Calculated properties

AgBe3AlO5 (space group R3m)
functional: r2SCAN meta-GGA
shear modulus: 91 GPa
Young modulus: 236 GPa